Simulation summary

compound	symmetry	system	theory	remark	result
burpalite (CaF₂Na₂O₇Si₂Zr)	-	Li_{Ca} defect	r2SCAN with HSE06 band edges	further charges may be stable	number of unpaired electrons in the 0 charge state 1; number of unpaired electrons in the -1 charge state 0.00
Ag3TlHfS4	P-43m	-	DFT-PBEsol	doubtful: two programs disagree under PBEsol	transverse elastic wave velocity in the polycrystal 0.988 km/s; Debye temperature from elastic constants 113.1 K
ScGeSbO6	P42nm	O vacancy, site 4c at 0.21 0.21 0.83	r2SCAN with HSE06 band edges	further charges may be stable	zero-phonon line energy E_ZPL for capture of a hole by the defect with charge +1 1.99 eV; dFC (hole capture, initial charge state +1) 1.31 eV; ⟨ħω⟩ (h⁺ capture, initial q = +1) 53 meV; S (Huang–Rhys, lower bound) for h⁺ capture at q = +1 25.0; classical activation barrier to radiationless hole capture at a centre of charge +1 0.09 eV
monoclinic C₂NSe₃Y₆	C2/m, no. 12	-	DFT (r2SCAN)	-	interband part of Im ε(ω) at a photon energy of 0.5 eV 0.68; interband part of Im ε(ω) at a photon energy of 0.75 eV 0.19; interband part of Im ε(ω) at a photon energy of 1 eV 0.06; interband part of Im ε(ω) at a photon energy of 1.25 eV 0.03; interband part of Im ε(ω) at a photon energy of 1.5 eV 0.20; interband part of Im ε(ω) at a photon energy of 2 eV 4.8
tetragonal Ga₆Sc	P4/nbm, no. 125	-	DFT (r2SCAN)	-	calculated band gap Eg 0.00 eV
Mg3Al14O24	Cm	-	DFT (r2SCAN)	signs depend on the cell's orientation	piezo coefficient d11 -0.4 pC/N; piezo coefficient d12 0.3 pC/N; piezo coefficient d13 0.0 pC/N; piezo coefficient d15 0.6 pC/N; piezo coefficient d24 -0.3 pC/N; piezo coefficient d26 0.7 pC/N
orthorhombic CaInS₄Yb	Pnma, no. 62	-	r2SCAN+rVV10	-	enthalpy of formation -1.71 eV atom⁻¹
rhombohedral AlCa₂Rh₃	R3̄m, no. 166	-	DFT (r2SCAN)	-	Ca 3d contribution to N(EF) in states per eV per Ca atom 0.14; Rh 4d contribution to N(EF) in states per eV per Rh atom 0.52; Al 3p contribution to N(EF) in states per eV per Al atom 0.31
rhombohedral CCoO₃	R3̄c, no. 167	-	HSEsol	-	calculated band gap Eg 4.14 eV
Y6WO12	R-3	Y migration by the vacancy mechanism, charge: 3, path: the easiest	HSE06 on a learned potential's paths	-	migration energy ΔEm 2.55 eV
orthorhombic NbSiZr	Pnma, no. 62	-	r2SCAN with the coupling to phonons	-	Sommerfeld coefficient γ (r2SCAN, SOC-corrected where applicable) 5.43 mJ/(mol K²)
tetragonal O₉RhSr₃Ti₂	P4/mmm, no. 123	-	DFT (r2SCAN)	-	interband part of Im ε(ω) at a photon energy of 3 eV 4.2; interband part of Im ε(ω) at a photon energy of 5 eV 7.0